First-principles data

[r²SCAN] Zr3NbAl2 [P-3m1]: average Bader charge of Zr = 0.86 e, average Bader charge of Nb = -0.35 e, average Bader charge of Al = -1.12 e